{"compound": "SrAl4", "space_group": "I4/mmm", "method": "PET-OMAD-S (machine-learned potential)", "unit cell volume [Å³]": 217.5, "number of formula units Z": 2, "volume per atom [Å³]": 21.75}